Calculations on In2AlP2As (I-4m2) with DFT (PBE) yield a volume of the conventional unit cell (12 atoms) of 302.8 Å³ and a volume per atom of 25.24 Å³. Calculations on LaAuO2 (R-3m) with r2SCAN meta-GGA yield a volume of the conventional unit cell (hexagonal axes, Z = 3) of 232.7 Å³ and a volume per atom of 19.39 Å³. Calculations on YNbO4 (P21) with DFT (PBEsol) yield a volume of the conventional unit cell of 141.2 Å³, a number of atoms in the cell of 12 and a volume per atom of 11.77 Å³. With DFT (PBEsol), we obtain for HgSe (Cm) a volume of the conventional unit cell (12 atoms) of 347.3 Å³. With r²SCAN+rVV10, we obtain for BiVSiO6 (P-6c2) a volume of the conventional unit cell of 236.2 Å³, a number of atoms in the cell of 18 and a volume per atom of 13.12 Å³. Calculations on YFeS3 (Pm-3m) with PET-OMat-S (machine-learned potential) yield a volume of the conventional unit cell of 91.91 Å³, a number of atoms in the cell of 5 and a volume per atom of 18.38 Å³. Calculations on PtRhAl2 (I-4m2) with r²SCAN+rVV10 yield a volume of the conventional unit cell of 111.8 Å³ and a number of atoms in the cell of 8. Calculations on Cs2ThCl6 (Fm-3m) with r²SCAN+rVV10 yield a volume of the conventional unit cell of 1198 Å³ and a number of formula units Z of 4. Calculations on Hf3V (Fm-3m) with PET-OMat-S (machine-learned potential) yield a volume of the conventional unit cell (Z = 4) of 325.1 Å³. With DFT (PBEsol), we obtain for OsAlCl6 (R-3m) (remark: not the ground state) a volume of the conventional unit cell (hexagonal axes) of 803.4 Å³ and a number of formula units Z of 3. Calculations on BeScON (Pca21) with r²SCANh yield a volume of the conventional unit cell of 150.1 Å³, a number of atoms in the cell of 16 and a volume per atom of 9.380 Å³. With DFT (PBEsol), we obtain for L12 NbZn3 (Pm-3m) a volume of the conventional unit cell of 58.45 Å³ and a number of atoms in the cell of 4. Calculations on CuO (P3221) with rev-vdW-DF2 yield a volume of the conventional unit cell of 57.00 Å³ and a number of atoms in the cell of 6. With HISS, we obtain for Ba2Au (I4/mmm) a volume of the conventional unit cell of 257.9 Å³ and a number of atoms in the cell of 6. Calculations on ordered CaCl1.5Br0.5 (P3m1) with PBE+D3(BJ) yield a volume of the conventional unit cell (6 atoms) of 171.1 Å³. With PET-OMat-S (machine-learned potential), we obtain for Ca2TiSiO6 (Fm-3m) a volume of the conventional unit cell of 419.6 Å³ and a number of atoms in the cell of 40. With HSE06 hybrid DFT, we obtain for K2YScTe8 (P422) a volume of the conventional unit cell of 400.6 Å³ and a number of formula units Z of 1. Calculations on As2S2Se (R-3m) with r²SCAN+rVV10+SOC yield a volume of the conventional unit cell (hexagonal axes) of 319.1 Å³ and a number of formula units Z of 3. With r²SCAN+rVV10, we obtain for Mg3AgSb3 (P21/m) a volume of the conventional unit cell of 359.7 Å³ and a number of formula units Z of 2. Calculations on YScO2(O2) (Cm) with r2SCAN meta-GGA yield a volume of the conventional unit cell (12 atoms) of 140.6 Å³. With rev-vdW-DF2, we obtain for NbSb7F40 (P-1) a volume of the conventional unit cell of 709.4 Å³ and a number of formula units Z of 1. Calculations on Hf3NiO (Cmcm) with r2SCAN meta-GGA yield a volume of the conventional unit cell of 308.4 Å³, a number of atoms in the cell of 20 and a volume per atom of 15.42 Å³. With PET-OMat-S (machine-learned potential), we obtain for CoPd3GeSi3 (Pm) a volume of the conventional unit cell of 116.7 Å³, a number of atoms in the cell of 8 and a volume per atom of 14.58 Å³. Calculations on MgIr3B (Pm-3m) with r2SCAN meta-GGA yield a volume of the conventional unit cell (5 atoms) of 68.25 Å³ and a volume per atom of 13.65 Å³. Calculations on Cu2InAlS4 (I-42m) with HSE06 hybrid DFT yield a volume of the conventional unit cell (16 atoms) of 320.0 Å³. With HSE06 hybrid DFT, we obtain for TaTiPd4Zn2 (Cmmm) a volume of the conventional unit cell (16 atoms) of 239.2 Å³. Calculations on glaserite-type K3TmV2O8 with r2SCAN meta-GGA yield a volume of the conventional unit cell (14 atoms) of 223.4 Å³ and a volume per atom of 15.96 Å³. Calculations on Cu4Zn2ZrGeS8 (Amm2) with PET-MAD-S 1.6 (machine-learned potential) yield a volume of the conventional unit cell (32 atoms) of 614.0 Å³ and a volume per atom of 19.19 Å³. With r2SCAN meta-GGA, we obtain for PtAu2ZrO5 (C2) a volume of the conventional unit cell of 532.4 Å³, a number of atoms in the cell of 36 and a volume per atom of 14.79 Å³. Calculations on K2Pd3S4 (Fddd) with r²SCAN+rVV10 yield a volume of the conventional unit cell (Z = 8) of 1634 Å³ and a volume per atom of 22.69 Å³. With RPBE, we obtain for RbBa2P5O15 (Pc) a volume of the conventional unit cell of 777.9 Å³ and a number of atoms in the cell of 46. With MACE-MPA-0 (machine-learned potential), we obtain for ScHfCo2In (Cmmm) a volume of the conventional unit cell of 334.8 Å³ and a number of atoms in the cell of 20.